Computed values

copper(111)/zirconium carbide (110) interface | r2SCAN+rVV10 | equilibrium interface separation deq: 1.72 Å
tantalum nitride (100)/1L-WSe2 contact | r2SCAN+rVV10 | interfacial separation d_int: 2.88 Å | contact work function: 3.12 eV | sheet-induced vacuum level shift: 0.814 eV
silver(001)/bismuth oxychloride (001) interface | r2SCAN+rVV10 | equilibrium interface separation deq: 2.74 Å
Cr(110) on Al2O3(01−12) (corundum structure) | r2SCAN+rVV10 | equilibrium interface separation deq: 1.92 Å
palladium(001)/La-terminated lanthanum oxyorthosilicate (010) interface | r2SCAN+rVV10 | equilibrium interface separation deq: 1.58 Å
Au(001) on TiO2(101) (rutile structure) | r2SCAN+rVV10 | equilibrium interface separation deq: 2.13 Å
Ni(001) on Pd2Si(10−11) (Fe2P structure) | r2SCAN+rVV10 | equilibrium interface separation deq: 1.63 Å
platinum(111)/magnesium silicon nitride (100) interface | r2SCAN+rVV10 | equilibrium interface separation deq: 2.10 Å
CuZn(110) on SrO(001) (rock salt structure) | r2SCAN+rVV10 | equilibrium interface separation deq: 2.80 Å
chromium(110)/scandium phosphate (100) interface | r2SCAN+rVV10 | equilibrium interface separation deq: 1.84 Å
CuPd(110)/cobalt disilicide (110) interface | r2SCAN+rVV10 | equilibrium interface separation deq: 1.99 Å
Ir(001) on Y2O3(110) (bixbyite structure) | r2SCAN+rVV10 | equilibrium interface separation deq: 2.26 Å
rhenium(0001)/zinc blende-type boron nitride (110) interface | r2SCAN+rVV10 | equilibrium interface separation deq: 1.92 Å
Pd(111) on Ta2C(01−11) (anti-CdI2 structure) | r2SCAN+rVV10 | equilibrium interface separation deq: 2.08 Å
Cu(111) on Li3PO4(010) (lithiophosphate structure) | r2SCAN+rVV10 | equilibrium interface separation deq: 2.39 Å
platinum(001)/nickel monosilicide (011) interface | r2SCAN+rVV10 | equilibrium interface separation deq: 1.06 Å
iridium(111)/strontium oxide (110) interface | r2SCAN+rVV10 | equilibrium interface separation deq: 2.30 Å
thallium(0001)/yttrium oxyfluoride (0001) interface | r2SCAN+rVV10 | equilibrium interface separation deq: 2.96 Å
tantalum(110)/magnesium oxide (110) interface | r2SCAN+rVV10 | equilibrium interface separation deq: 2.16 Å
CuAu(101)/strontium molybdate (001) interface | r2SCAN+rVV10 | equilibrium interface separation deq: 2.38 Å
ruthenium(0001)/calcium oxide (001) interface | r2SCAN+rVV10 | equilibrium interface separation deq: 2.57 Å